Calculated properties

amorphous Hf–Zr–Si–O (17.3 at.% Hf, 10.3 at.% Zr, 5.7 at.% Si and 66.7 at.% O) | r2SCAN+rVV10 (remark: a learned potential made the glass) | constant-volume specific heat (harmonic approximation, 100 K) 0.140 kJ/(kg K) | constant-volume specific heat (harmonic approximation, 150 K) 0.212 kJ/(kg K) | constant-volume specific heat (harmonic approximation, 200 K) 0.269 kJ/(kg K) | constant-volume specific heat (harmonic approximation, 250 K) 0.313 kJ/(kg K) | constant-volume specific heat (harmonic approximation, 300 K) 0.346 kJ/(kg K) | constant-volume specific heat (harmonic approximation, 400 K) 0.389 kJ/(kg K)
amorphous Si–Ta–O (15.4 at.% Si, 15.4 at.% Ta and 69.2 at.% O) | r2SCAN+rVV10 (remark: a learned potential made the glass) | constant-volume specific heat (harmonic approximation, 100 K) 0.155 kJ/(kg K) | constant-volume specific heat (harmonic approximation, 150 K) 0.232 kJ/(kg K) | constant-volume specific heat (harmonic approximation, 200 K) 0.294 kJ/(kg K) | constant-volume specific heat (harmonic approximation, 250 K) 0.344 kJ/(kg K) | constant-volume specific heat (harmonic approximation, 300 K) 0.384 kJ/(kg K) | constant-volume specific heat (harmonic approximation, 400 K) 0.442 kJ/(kg K)
amorphous GeTeSe (atomic ratio Ge:Te:Se = 28:60:12) | r2SCAN+rVV10 (remark: a learned potential made the glass) | constant-volume specific heat (harmonic approximation, 100 K) 0.182 kJ/(kg K) | constant-volume specific heat (harmonic approximation, 150 K) 0.206 kJ/(kg K) | constant-volume specific heat (harmonic approximation, 200 K) 0.217 kJ/(kg K) | constant-volume specific heat (harmonic approximation, 250 K) 0.223 kJ/(kg K) | constant-volume specific heat (harmonic approximation, 300 K) 0.226 kJ/(kg K) | constant-volume specific heat (harmonic approximation, 400 K) 0.230 kJ/(kg K)
amorphous SiC:H (22 at.% Si, 40 at.% C and 38 at.% H, ρ = 1.772 g/cm³) | r2SCAN+rVV10 (remark: a learned potential made the glass) | constant-volume specific heat (harmonic approximation, 100 K) 0.228 kJ/(kg K) | constant-volume specific heat (harmonic approximation, 150 K) 0.413 kJ/(kg K) | constant-volume specific heat (harmonic approximation, 200 K) 0.598 kJ/(kg K) | constant-volume specific heat (harmonic approximation, 250 K) 0.774 kJ/(kg K) | constant-volume specific heat (harmonic approximation, 300 K) 0.934 kJ/(kg K) | constant-volume specific heat (harmonic approximation, 400 K) 1.19 kJ/(kg K)
amorphous Hf70Sr19Zr11 oxide | r2SCAN+rVV10 (remark: a learned potential made the glass) | constant-volume specific heat (harmonic approximation, 100 K) 0.135 kJ/(kg K) | constant-volume specific heat (harmonic approximation, 150 K) 0.196 kJ/(kg K) | constant-volume specific heat (harmonic approximation, 200 K) 0.242 kJ/(kg K) | constant-volume specific heat (harmonic approximation, 250 K) 0.277 kJ/(kg K) | constant-volume specific heat (harmonic approximation, 300 K) 0.301 kJ/(kg K) | constant-volume specific heat (harmonic approximation, 400 K) 0.333 kJ/(kg K)
amorphous Ti–Ta–Nb–Ba–O (19.6 at.% Ti, 9 at.% Ta, 1.9 at.% Nb, 1.6 at.% Ba and 67.9 at.% O) | r2SCAN+rVV10 (remark: a learned potential made the glass) | constant-volume specific heat (harmonic approximation, 500 K) 0.541 kJ/(kg K) | constant-volume specific heat (harmonic approximation, 600 K) 0.562 kJ/(kg K)
amorphous AsTeSe (atomic ratio As:Te:Se = 8:84:8) | r2SCAN+rVV10 (remark: a learned potential made the glass) | constant-volume specific heat (harmonic approximation, 100 K) 0.176 kJ/(kg K) | constant-volume specific heat (harmonic approximation, 150 K) 0.192 kJ/(kg K) | constant-volume specific heat (harmonic approximation, 200 K) 0.199 kJ/(kg K) | constant-volume specific heat (harmonic approximation, 250 K) 0.202 kJ/(kg K) | constant-volume specific heat (harmonic approximation, 300 K) 0.204 kJ/(kg K) | constant-volume specific heat (harmonic approximation, 400 K) 0.206 kJ/(kg K)
amorphous FeCoB (atomic ratio Fe:Co:B = 67:12:21) | r2SCAN meta-GGA (remark: a learned potential made the glass) | constant-volume specific heat (harmonic approximation, 100 K) 0.228 kJ/(kg K) | constant-volume specific heat (harmonic approximation, 150 K) 0.329 kJ/(kg K) | constant-volume specific heat (harmonic approximation, 200 K) 0.391 kJ/(kg K) | constant-volume specific heat (harmonic approximation, 250 K) 0.430 kJ/(kg K) | constant-volume specific heat (harmonic approximation, 300 K) 0.456 kJ/(kg K) | constant-volume specific heat (harmonic approximation, 400 K) 0.485 kJ/(kg K)
amorphous GaTe (atomic ratio Ga:Te = 23:77) | r2SCAN+rVV10 (remark: a learned potential made the glass) | constant-volume specific heat (harmonic approximation, 500 K) 0.216 kJ/(kg K) | constant-volume specific heat (harmonic approximation, 600 K) 0.217 kJ/(kg K)
amorphous Ge20Sb20Si14Te46 | r2SCAN+rVV10 (remark: a learned potential made the glass) | constant-volume specific heat (harmonic approximation, 100 K) 0.179 kJ/(kg K) | constant-volume specific heat (harmonic approximation, 150 K) 0.207 kJ/(kg K) | constant-volume specific heat (harmonic approximation, 200 K) 0.221 kJ/(kg K) | constant-volume specific heat (harmonic approximation, 250 K) 0.229 kJ/(kg K) | constant-volume specific heat (harmonic approximation, 300 K) 0.233 kJ/(kg K) | constant-volume specific heat (harmonic approximation, 400 K) 0.238 kJ/(kg K)
amorphous Ge49Sb19Te32 | r2SCAN+rVV10 (remark: a learned potential made the glass) | constant-volume specific heat (harmonic approximation, 500 K) 0.247 kJ/(kg K) | constant-volume specific heat (harmonic approximation, 600 K) 0.248 kJ/(kg K)
amorphous Co66Fe22B12 | r2SCAN meta-GGA (remark: a learned potential made the glass) | constant-volume specific heat (harmonic approximation, 100 K) 0.234 kJ/(kg K) | constant-volume specific heat (harmonic approximation, 150 K) 0.323 kJ/(kg K) | constant-volume specific heat (harmonic approximation, 200 K) 0.373 kJ/(kg K) | constant-volume specific heat (harmonic approximation, 250 K) 0.402 kJ/(kg K) | constant-volume specific heat (harmonic approximation, 300 K) 0.421 kJ/(kg K) | constant-volume specific heat (harmonic approximation, 400 K) 0.443 kJ/(kg K)
amorphous CoB (atomic ratio Co:B = 79:21) | r2SCAN meta-GGA (remark: a learned potential made the glass) | constant-volume specific heat (harmonic approximation, 500 K) 0.481 kJ/(kg K) | constant-volume specific heat (harmonic approximation, 600 K) 0.490 kJ/(kg K)
amorphous Si–Al–O (21.4 at.% Si, 14.3 at.% Al and 64.3 at.% O) | r2SCAN+rVV10 (remark: a learned potential made the glass) | constant-volume specific heat (harmonic approximation, 500 K) 0.986 kJ/(kg K) | constant-volume specific heat (harmonic approximation, 600 K) 1.05 kJ/(kg K)
amorphous Hf–Ta–Si–O (11.4 at.% Hf, 10.4 at.% Ta, 9.8 at.% Si and 68.4 at.% O) | r2SCAN+rVV10 (remark: a learned potential made the glass) | constant-volume specific heat (harmonic approximation, 500 K) 0.403 kJ/(kg K) | constant-volume specific heat (harmonic approximation, 600 K) 0.421 kJ/(kg K)
amorphous GePTe (atomic ratio Ge:P:Te = 39:5:56) | r2SCAN+rVV10 (remark: a learned potential made the glass) | constant-volume specific heat (harmonic approximation, 100 K) 0.189 kJ/(kg K) | constant-volume specific heat (harmonic approximation, 150 K) 0.215 kJ/(kg K) | constant-volume specific heat (harmonic approximation, 200 K) 0.227 kJ/(kg K) | constant-volume specific heat (harmonic approximation, 250 K) 0.234 kJ/(kg K) | constant-volume specific heat (harmonic approximation, 300 K) 0.237 kJ/(kg K) | constant-volume specific heat (harmonic approximation, 400 K) 0.241 kJ/(kg K)
amorphous Ge34Te66 | r2SCAN+rVV10 (remark: a learned potential made the glass) | constant-volume specific heat (harmonic approximation, 500 K) 0.227 kJ/(kg K) | constant-volume specific heat (harmonic approximation, 600 K) 0.227 kJ/(kg K)
amorphous Si77P23 oxide | r2SCAN+rVV10 (remark: a learned potential made the glass) | constant-volume specific heat (harmonic approximation, 100 K) 0.264 kJ/(kg K) | constant-volume specific heat (harmonic approximation, 150 K) 0.411 kJ/(kg K) | constant-volume specific heat (harmonic approximation, 200 K) 0.537 kJ/(kg K) | constant-volume specific heat (harmonic approximation, 250 K) 0.642 kJ/(kg K) | constant-volume specific heat (harmonic approximation, 300 K) 0.731 kJ/(kg K) | constant-volume specific heat (harmonic approximation, 400 K) 0.868 kJ/(kg K)
amorphous Ta2W2Si | r2SCAN meta-GGA (remark: a learned potential made the glass) | constant-volume specific heat (harmonic approximation, 500 K) 0.160 kJ/(kg K) | constant-volume specific heat (harmonic approximation, 600 K) 0.161 kJ/(kg K)
amorphous Si–B–O–N (29.8 at.% Si, 9.9 at.% B, 32 at.% O and 28.3 at.% N) | r2SCAN+rVV10 (remark: a learned potential made the glass) | constant-volume specific heat (harmonic approximation, 100 K) 0.215 kJ/(kg K) | constant-volume specific heat (harmonic approximation, 150 K) 0.368 kJ/(kg K) | constant-volume specific heat (harmonic approximation, 200 K) 0.507 kJ/(kg K) | constant-volume specific heat (harmonic approximation, 250 K) 0.630 kJ/(kg K) | constant-volume specific heat (harmonic approximation, 300 K) 0.736 kJ/(kg K) | constant-volume specific heat (harmonic approximation, 400 K) 0.901 kJ/(kg K)
amorphous Zr–Ti–Al–Hf–O (10.8 at.% Zr, 9.8 at.% Ti, 9.1 at.% Al, 5.2 at.% Hf and 65.2 at.% O) | r2SCAN+rVV10 (remark: a learned potential made the glass) | constant-volume specific heat (harmonic approximation, 500 K) 0.595 kJ/(kg K) | constant-volume specific heat (harmonic approximation, 600 K) 0.619 kJ/(kg K)
amorphous Si–Al–B–Zr–O (22.1 at.% Si, 5.6 at.% Al, 4.9 at.% B, 2.5 at.% Zr and 64.9 at.% O) | r2SCAN+rVV10 (remark: a learned potential made the glass) | constant-volume specific heat (harmonic approximation, 100 K) 0.265 kJ/(kg K) | constant-volume specific heat (harmonic approximation, 150 K) 0.408 kJ/(kg K) | constant-volume specific heat (harmonic approximation, 200 K) 0.529 kJ/(kg K) | constant-volume specific heat (harmonic approximation, 250 K) 0.630 kJ/(kg K) | constant-volume specific heat (harmonic approximation, 300 K) 0.715 kJ/(kg K) | constant-volume specific heat (harmonic approximation, 400 K) 0.846 kJ/(kg K)
amorphous Si–Mg–O (20.9 at.% Si, 18.6 at.% Mg and 60.5 at.% O) | r2SCAN+rVV10 (remark: a learned potential made the glass) | constant-volume specific heat (harmonic approximation, 500 K) 1.02 kJ/(kg K) | constant-volume specific heat (harmonic approximation, 600 K) 1.08 kJ/(kg K)
amorphous Si66Mg20Ge14 oxide | r2SCAN+rVV10 (remark: a learned potential made the glass; the cells have voids) | constant-volume specific heat (harmonic approximation, 100 K) 0.262 kJ/(kg K) | constant-volume specific heat (harmonic approximation, 150 K) 0.407 kJ/(kg K) | constant-volume specific heat (harmonic approximation, 200 K) 0.527 kJ/(kg K) | constant-volume specific heat (harmonic approximation, 250 K) 0.624 kJ/(kg K) | constant-volume specific heat (harmonic approximation, 300 K) 0.704 kJ/(kg K) | constant-volume specific heat (harmonic approximation, 400 K) 0.823 kJ/(kg K)